With rev-vdW-DF2, we obtain for MoS2 [P63mc] an enthalpy of formation of -0.77 eV/atom. Measurements on MoS2 (P63/mmc) find a formation enthalpy of -275 kJ/mol, or -0.95 eV/atom (298 K).

With hybrid DFT (HSE06), we obtain for Nb2Ir3Ru3 [P-3m1] an enthalpy of formation of -0.51 eV/atom.

Calculations on MoS3Ta [P21/m] with DFT (r2SCAN) yield an enthalpy of formation of -0.97 eV/atom.

With r2SCAN+U, we obtain for VSiF7 [C2/c] an enthalpy of formation of -3.25 eV/atom.

Calculations on AgBa2GaO4 [P4/mmm] with SevenNet-0 (machine-learned potential) yield an enthalpy of formation of -1.95 eV/atom.

With DFT (r2SCAN), we obtain for Cs4Ge(P2Se6)2 [Pca21] an enthalpy of formation of -0.69 eV/atom.

Calculations on CSi [P6222] with r2SCANh yield an enthalpy of formation of 0.33 eV/atom. In the lab, CSi (phase not stated) shows a formation enthalpy of -65.3 kJ/mol (298 K, marked uncertain).

With DFT (r2SCAN), we obtain for N3TaTi [C2/m] an enthalpy of formation of -1.38 eV/atom.

Calculations on CO5PuTl [P63/mmc] with DFT (r2SCAN) yield an enthalpy of formation of -2.17 eV/atom.

Calculations on BaLaMn2O5 [P4/mmm] with r2SCAN+U yield an enthalpy of formation of -2.82 eV/atom.

Calculations on C11H18N6 [P-1] with r2SCAN+rVV10 yield an enthalpy of formation of -0.06 eV/atom.

Calculations on BaRh2Zn3 [Cmcm] with DFT (r2SCAN) yield an enthalpy of formation of -0.43 eV/atom.

With WC, we obtain for GeInMn [P4/nmm] (remark: doubtful: it includes the strain energy of another functional's geometry) an enthalpy of formation of 0.03 eV/atom.

Calculations on CaCl5RbSn [C2/c] with r2SCAN+rVV10 yield an enthalpy of formation of -2.04 eV/atom.

Calculations on RuIr4 [I4/m] with DFT (r2SCAN) yield an enthalpy of formation of -0.03 eV/atom.

With vdW-DF, we obtain for Ag2CaI4 [C2/m] an enthalpy of formation of -1.18 eV/atom.

With r2SCAN+U+rVV10, we obtain for C2H9FeNO7P2 [P-1] an enthalpy of formation of -1.16 eV/atom.

With DFT (LDA), we obtain for In3Se4 [Fd-3m] an enthalpy of formation of -0.47 eV/atom.

Calculations on H2I4Zn3 [Fdd2] with hybrid DFT (HSE06) yield an enthalpy of formation of -0.48 eV/atom.

With r2SCAN+rVV10, we obtain for Ba2GeLaS5 [Cmc21] an enthalpy of formation of -1.93 eV/atom.

Calculations on CdLu6O12Sn [P1] with hybrid DFT (HSE06) yield an enthalpy of formation of -3.12 eV/atom.

With DFT (r2SCAN), we obtain for Ba2CaN6Re2 [C2/m] an enthalpy of formation of -0.87 eV/atom.

Calculations on Sr2PaN3 [C2/m] with DFT (r2SCAN) yield an enthalpy of formation of -1.50 eV/atom.

Calculations on Ge3HfMg2O10 [Cm] with DFT (PBEsol) yield an enthalpy of formation of -2.28 eV/atom.